Computed values

With r2SCAN, we obtain for CaV2Al20 (space group Fd-3m) an energy above hull of 0.0 meV/atom, a cohesive energy of 3.80 eV/atom, a states at Fermi level of 0.30 per eV per atom, an unenhanced Sommerfeld coefficient of 16.1 mJ/(mol K²) and a density of 3.01 g/cm³.
Calculations on Hf4AlSi4 (space group C2/m) with r2SCAN yield an energy above hull of 5 meV/atom, a cohesive energy of 6.06 eV/atom, a states at Fermi level of 0.40 per eV per atom, an unenhanced Sommerfeld coefficient of 8.46 mJ/(mol K²), a density of 9.40 g/cm³ and a formation energy with spin-orbit coupling of -0.760 eV/atom.